silver cobalt oxide (R-3m, No. 166); DFT (PBEsol); conventional cell volume (hexagonal axes): 124.4 Å³; number of formula units Z: 3; volume per atom: 10.37 Å³
calcium diantimonide (P21/m, No. 11); DFT (PBEsol); unit cell volume (6 atoms): 162.7 Å³
Nb4CdAlC2 (P-6m2); DFT (PBE); unit cell volume: 122.8 Å³; number of atoms in the cell: 8
MgNi2O4 (Cmcm); DFT (PBEsol); unit cell volume: 244.5 Å³; number of formula units Z: 4
Ta2NbAsP2 (Amm2); rev-vdW-DF2; volume of the unit cell (12 atoms): 197.8 Å³; volume per atom: 16.49 Å³
bcc cobalt; CHGNet 0.3.0 (machine-learned potential); conventional cell volume (2 atoms): 22.03 Å³
Hf2VTiSi4 (Pm, No. 6); DFT (PBEsol); conventional cell volume (Z = 1): 122.4 Å³
ordered Hg0.5Zn0.5S (P63mc, No. 186); r2SCAN meta-GGA; unit cell volume (16 atoms): 362.5 Å³; volume per atom: 22.65 Å³
SmCo8NiGa2 (I41/amd); DFT (PBE); unit cell volume (48 atoms): 622.6 Å³
CaRh3Ge2 (P6/mmm, No. 191); PET-OMAD-S (machine-learned potential); unit-cell volume: 100.4 Å³; number of formula units Z: 1; volume per atom: 16.73 Å³
BaLaNbVO6 (C2/m, No. 12); r2SCAN meta-GGA; volume of the conventional unit cell (40 atoms): 522.4 Å³
Au3Sn2Sb2 (C2/m); SevenNet-0 (machine-learned potential); volume of the conventional unit cell: 354.4 Å³; number of formula units Z: 2
Ba2Sr2Se3Te (Pmmm, No. 47); MACE-MPA-0 (machine-learned potential); cell volume: 290.5 Å³; number of formula units Z: 1
AlB2-type yttrium diboride; PET-MAD (a learned potential that was trained on r2SCAN), at its own relaxed structure and not DFT's; unit cell volume (3 atoms): 36.72 Å³
RbAgPuBr6 (P-31c, No. 163); r2SCAN+rVV10; cell volume V: 664.9 Å³; number of atoms in the cell: 18
VSnS2Se2 (P3m1); PBE+D3(BJ); unit cell volume: 126.3 Å³; number of formula units Z: 1
CrOF2 (Cc, No. 9); r2SCAN+rVV10; unit cell volume: 168.8 Å³; number of formula units Z: 4
gallium arsenide; DFT (PBEsol); cell volume V (8 atoms): 181.6 Å³; volume per atom: 22.71 Å³
Cd2Hg2ZnSe5 (Cm); revPBE0; cell volume V: 568.5 Å³; number of formula units Z: 2
BaLuP2O8 (P-3m1, No. 164); GAM; unit cell volume: 196.0 Å³; number of atoms in the cell: 12
half-Heusler ZrPdSn; DFT-LDA; unit cell volume (Z = 4): 245.1 Å³
CdZn2S3 (P3m1, No. 156); AM05; unit cell volume (Z = 1): 129.3 Å³
ordered W0.5Mo0.5N (P3m1, No. 156); PET-MAD-S 1.6 (machine-learned potential); cell volume (8 atoms): 80.57 Å³
3R-TaS2 (R3m); DFT-LDA; cell volume (hexagonal axes): 163.7 Å³; number of formula units Z: 3